{"compound": "C2HgN2O2", "space_group": "Cmce, no. 64", "method": "G0W0+BSE", "binding energy of the lowest direct exciton [eV]": 1.806, "energy of the lowest bright exciton [eV]": 5.723, "refractive index at 589 nm with excitons": 1.790}
{"compound": "Rb3Ge2Cl7", "space_group": "I4/mmm", "method": "r2SCAN+rVV10", "field gradient Vzz (Ge) [×10²¹ V/m²]": -0.064, "field gradient's asymmetry (Ge)": 0.00, "quadrupole coupling size (Ge) [MHz]": 0.303, "highest NQR line (Ge) [MHz]": 0.051}
{"compound": "Ru4Rh7Pt", "space_group": "P-1, no. 2", "method": "r2SCAN meta-GGA", "formation energy [eV/atom]": 0.0}
{"compound": "CuB2S4O16", "space_group": "P-1, no. 2", "method": "r2SCAN meta-GGA", "vibrational free energy (50 K) [meV/atom]": 108, "vibrational free energy (100 K) [meV/atom]": 107, "vibrational free energy (200 K) [meV/atom]": 100, "vibrational free energy (298 K) [meV/atom]": 87, "vibrational free energy (600 K) [meV/atom]": 21, "vibrational free energy (1000 K) [meV/atom]": -115}
{"compound": "silver tantalate", "space_group": "R-3, no. 148", "method": "r2SCAN meta-GGA", "energy above hull [meV/atom]": 23, "cohesive energy [eV/atom]": 6.08, "density [g/cm³]": 8.23, "formation energy with spin-orbit coupling [eV/atom]": -2.204, "observed": "AgTaO3 (perovskite type): density = 9.244 g/cm³ (X-ray cell volume)"}
{"compound": "HfZr2N", "space_group": "Immm, no. 71", "method": "r2SCAN meta-GGA", "mean Bader charge (Hf) [e]": 0.30, "mean Bader charge (Zr) [e]": 0.90, "mean Bader charge (N) [e]": -2.10}
{"compound": "U4Al7Si5", "space_group": "I4/mmm, no. 139", "method": "r2SCAN meta-GGA", "bulk modulus [GPa]": 82}
{"compound": "(BixIn1−x)2Se3 (x = 0.639)", "space_group": "R-3m, no. 166", "system": "randomly mixed alloy", "method": "r2SCAN+rVV10", "mixing energy [meV/atom]": 4.1, "interaction parameter [eV per shared site]": 0.045, "density [g/cm³]": 6.99, "volume above Vegard's law [%]": 0.5}
{"compound": "CaCu2O4", "space_group": "I4_1/a, no. 88", "method": "r2SCAN meta-GGA", "rms displacement along one axis at 298 K (Ca) [Å]": 0.077, "rms displacement along one axis at 298 K (Cu) [Å]": 0.065, "rms displacement along one axis at 298 K (O) [Å]": 0.079}
{"compound": "CaPb3Te4", "space_group": "R-3m, no. 166", "system": "neutral V_Pb, Pb-rich", "method": "r2SCAN+rVV10", "formation energy [eV]": 1.9}
{"compound": "SrVO2(SeO3)F", "space_group": "Pbca, no. 61", "system": "F_O, site 8c at 0.05 0.02 0.37", "method": "r2SCAN with HSE06 band edges", "zero phonon line (electron capture at charge +1) [eV]": 2.38, "relaxation energy (electron capture at charge +1) [eV]": 0.98, "mean phonon energy (electron capture at charge +1) [meV]": 73, "lower bound on the Huang Rhys factor (electron capture at charge +1)": 13.4, "classical barrier to nonradiative capture (electron capture at charge +1) [eV]": 0.50, "emission peak if radiative (electron capture at charge +1) [eV]": 1.40}
{"compound": "Y3Ir5B2", "space_group": "P4/mbm, no. 127", "method": "r2SCAN meta-GGA", "field gradient Vzz (B) [×10²¹ V/m²]": 0.31, "quadrupole coupling size (B) [MHz]": 0.308}